First-principles data

DFT-r2SCAN gives Ga2ZrO5 (space group No. 63) a unit cell volume (Z = 4) of 387.5 Å³ and a volume per atom of 12.11 Å³. DFT-PBEsol predicts that Nb10SnPb (space group C2/m) has a unit cell volume (24 atoms) of 436.5 Å³. DFT-PBEsol predicts that GeZrO3 (space group No. 221) has a unit cell volume (5 atoms) of 68.28 Å³ and a volume per atom of 13.66 Å³. PET-OMat-S (machine-learned potential) gives Fe2AlB2 (space group No. 65) a unit cell volume (10 atoms) of 90.49 Å³ and a volume per atom of 9.049 Å³. PET-MAD-S 1.6 (machine-learned potential) gives RbBr2F (space group No. 123) a unit cell volume (4 atoms) of 119.8 Å³. r2SCAN+rVV10 gives In6I5Br (space group C2/m) a unit cell volume (24 atoms) of 913.2 Å³. DFT-r2SCAN predicts that CoNi4Ir7 (space group No. 65) has a unit cell volume of 305.6 Å³, a number of atoms in the cell of 24 and a volume per atom of 12.73 Å³. DFT-PBE gives Sr2TmNbO6 (space group No. 14) a unit cell volume (20 atoms) of 282.0 Å³. DFT-r2SCAN predicts that Ag2GeSiS4 (space group No. 42) has a unit cell volume of 688.6 Å³ and a number of atoms in the cell of 32. HSE06+D3 gives 1T-platinum diselenide (space group No. 164) a unit cell volume of 57.12 Å³, a number of formula units Z of 1 and a volume per atom of 19.04 Å³. DFT-HSE06 predicts that half-Heusler TiCoSn has a unit cell volume of 216.2 Å³ and a number of atoms in the cell of 12. SevenNet-l3i5 (machine-learned potential) gives Al6P2AsSb3 (space group P3m1) a unit cell volume (Z = 1) of 308.3 Å³. DFT-PBEsol gives Cd4HfSnO8 (space group No. 10) a unit cell volume of 179.0 Å³ and a number of atoms in the cell of 14. DFT-r2SCAN gives Co3Ni (space group No. 139) a unit cell volume (Z = 2) of 85.52 Å³. DFT-PBEsol gives Ta2Al3 (space group No. 43) a unit cell volume of 635.9 Å³ and a number of atoms in the cell of 40. DFT-r2SCAN predicts that C15 ScAl2 (space group No. 227) has a unit cell volume of 432.0 Å³ and a number of formula units Z of 8. DFT-PBEsol predicts that Li2MgZnN2 (space group No. 160) has a unit cell volume (hexagonal axes) of 177.4 Å³ and a number of formula units Z of 3. r2SCAN+rVV10 predicts that Nb7S9 (space group No. 146) has a unit cell volume (hexagonal axes) of 827.5 Å³ and a number of formula units Z of 3. r2SCANh gives W2O5I2 (space group No. 12) a unit cell volume (18 atoms) of 366.1 Å³. DFT-PBEsol predicts that SnPtS2Te2 (space group No. 10) has a unit cell volume of 144.6 Å³ and a number of formula units Z of 1. HSE06+D3 predicts that alpha-beryllium bromide has a unit cell volume (12 atoms) of 310.4 Å³ and a volume per atom of 25.87 Å³. RPBE gives AgTiS2 (space group No. 164) a unit cell volume (4 atoms) of 73.43 Å³. r2SCAN+rVV10 predicts that BaCaMgAs2 (space group No. 36) has a unit cell volume of 558.0 Å³, a number of atoms in the cell of 20 and a volume per atom of 27.90 Å³. PET-OMat-S+D3(BJ) (machine-learned potential) gives CdBe3S4 (space group No. 156) a unit cell volume of 130.8 Å³ and a number of formula units Z of 1. DFT-r2SCAN gives Cd4Se3Te (space group Pmm2) a unit cell volume (8 atoms) of 243.1 Å³. SCAN+rVV10 predicts that beta-tin(II) sulfide (space group No. 63) has a unit cell volume (8 atoms) of 190.5 Å³. r2SCAN+D3(BJ) gives Mg4Cd4S4Te3Se (space group I4/mmm) a unit cell volume of 716.4 Å³ and a number of formula units Z of 2. r2SCAN-L gives magnesium acetylide (MgC2) (space group No. 12) a unit cell volume (Z = 4) of 142.6 Å³. r2SCAN+rVV10 predicts that Ir2S3 (space group Pbcn) has a unit cell volume (20 atoms) of 313.4 Å³. MACE-MPA-0 (machine-learned potential) gives Ag2Cr3Se4S2Te (space group No. 143) a unit cell volume of 231.9 Å³ and a number of atoms in the cell of 12. PBE+D3 predicts that B3 beryllium sulphide has a unit cell volume of 112.9 Å³ and a number of atoms in the cell of 8. DFT-r2SCAN gives Fr3Rb2AgSbP (space group R3m) a unit cell volume (hexagonal axes) of 1002 Å³ and a number of atoms in the cell of 24.